Formula; Symmetry; Functional; Remark; Result
ZrHfNbN3; P3m1; vdW-DF3-opt1; -; "unit cell volume 68.12 Å³; number of formula units Z 1"
Ge6SiC3; Cm; DFT (LDA); -; "unit cell volume 299.6 Å³; number of formula units Z 2"
Ge3SiTe5; P3m1; r2SCAN+rVV10; -; unit cell volume (9 atoms) 246.8 Å³
MnCoNi6; P4/mmm; MEAM (force field); -; "unit cell volume 89.10 Å³; number of atoms in the cell 8; volume per atom 11.14 Å³"
Ba3NTe; P63/mmc; DFT-PBE; -; unit cell volume (Z = 2) 331.4 Å³
Mn2P; P4/nmm; DFT-PBEsol; not the ground state; "unit cell volume 68.16 Å³; number of atoms in the cell 6"
HfTa3Zr4; Cmmm; DFT-PBEsol; -; unit cell volume (16 atoms) 322.6 Å³
Y4Fe3CoB4; P-42m; DFT-PBEsol; -; unit cell volume (12 atoms) 187.8 Å³
antiperovskite Fe3SnC; Pm-3m; DFT-r2SCAN; -; unit cell volume (5 atoms) 60.65 Å³
Pb2SeTe; Pmmn; DFT-PBEsol; -; "unit cell volume 247.3 Å³; number of formula units Z 2"
InGaAl3P5; Imm2; MACE-MPA-0+D3(BJ) (machine-learned potential); -; "unit cell volume 425.1 Å³; number of atoms in the cell 20"
TaRuRhTi; P4mm; WC; -; "unit cell volume 59.93 Å³; number of formula units Z 1; volume per atom 14.98 Å³"
K2Na2V2O5; P21/c; PBE+U; -; unit cell volume (22 atoms) 366.3 Å³
B2 MnPd; Pm-3m; WC; -; "unit cell volume (Z = 1) 28.79 Å³; volume per atom 14.40 Å³"
LiIn3Sb2Te2; P-4m2; PET-MAD-S 1.6 (machine-learned potential); -; "unit cell volume 272.3 Å³; number of atoms in the cell 8"
Ti16Ge8O47Te; P1; DFT-HSE06; -; "unit cell volume (Z = 1) 1394 Å³; volume per atom 19.36 Å³"